compound, symmetry, theory, remark, bulk-to-shear modulus ratio, longitudinal sound velocity v_L [km/s], shear sound velocity [km/s], Debye sound velocity v_D [km/s], Debye temperature T_D [K], κ_min [W/mK]
Zr8Fe2Pd, C2/m, r2SCAN, "metallic, and in good metals electrons carry most of the heat", 2.85, 4.64, 2.27, 2.55, 279, 0.69